Cu2SnBr6 in R-3, rhombohedral | r2SCAN+rVV10 | volume of the unit cell (hexagonal axes, Z = 3): 721.7 Å³ | volume per atom: 26.73 Å³